First-principles data

With r2SCAN+rVV10, we obtain for ZrAuRbS₃ (P2₁/m, monoclinic) a ηQ(Rb) of 1, a Rb NQCC (absolute value) of 14.4 MHz, a position of the highest-frequency peak in the rubidium NQR spectrum of 8.33 MHz, a principal component of the electric field gradient at the zirconium site of 4.55 ×10²¹ V/m² and a ηQ(Zr) of 0.88.
Calculations on TaTi₇N₈ (Fm-3m, cubic) with r2SCAN yield an unscreened Drude plasma energy of 7.86 eV, a lowest plasmon frequency of 2.95 eV, an optical transparency window width ΔE above the plasmon of 0.00 eV, a −ε1/ε2 at 633 nm of 4.8, a solar absorptance αs (opaque) of 19 % and a fraction of daylight transmitted by a 10-nm-thick film of 66 %.
With r2SCAN, we obtain for SnScF₇ (P2₁/c, monoclinic) (temp. 300 K) a frequency at which the normalised accumulated lattice thermal conductivity for 100 nm crystallites reaches 50% of 62 cm⁻¹ and a frequency at which the normalised accumulated lattice thermal conductivity for 100 nm crystallites reaches 90% of 261 cm⁻¹.
With r2SCAN+rVV10 shifted to the HSE06 gap, we obtain for Ba₃TeO₄Br₂ (Amm2, orthorhombic) a long-wavelength index of refraction of 1.90, a high-frequency dielectric constant of 3.60, a RI at 589 nm of 1.93, a static electronic birefringence of 0.090, a Δn(589 nm) of 0.097 and an Abbe number of 34.
Calculations on CuY₈Ge₅ (I-4, tetragonal) with r2SCAN yield a principal component of the electric field gradient at the copper site of -7.23 ×10²¹ V/m², a ηQ(Cu) of 0.00, a Cu NQCC (absolute value) of 38.4 MHz and a position of the highest-frequency peak in the copper NQR spectrum of 19.2 MHz.
Calculations on a (110)-oriented beta-MgSO₄ surface (top layer O, then O, from the bulk band edges) with r2SCAN yield a VBM depth below vacuum of 8.64 eV.
With r2SCAN, we obtain for the (111) surface of FeNi2Rh (P4/mmm) a surface formation energy of 2.18 J m⁻².
Calculations on Au₂ZnRh₂Y₃ (Ama2, orthorhombic) (sheared by +4.5% between the [100] and [001] axes) with r2SCAN yield an average DOS within approximately ±0.4 eV of the Fermi level of 0.560 states/eV per atom, an E_strained − E_unstrained of 5.598 meV atom⁻¹ and a tangential stress of 1.919 GPa.
With PET-OMAD-S+D3(BJ) (machine-learned potential), we obtain for ordered Mg₀.₅Hg₀.₅S (R3m, rhombohedral) (remark: without LO-TO splitting) a highest-frequency Γ mode without LO–TO splitting of 347 cm⁻¹.
Calculations on BeCdTe₂ (I-42d, tetragonal) with r2SCAN+rVV10 (remark: without LO-TO splitting) yield a highest-frequency Γ mode without LO–TO splitting of 456 cm⁻¹.
With PET-OMAD-S (machine-learned potential), we obtain for MgSrGe (Pnma, orthorhombic) a bulk modulus B of 40 GPa.
Calculations on Pd4PtSe (C2/m) with MACE-MPA-0 (machine-learned potential) yield an atomic volume of 15.7 Å³/atom.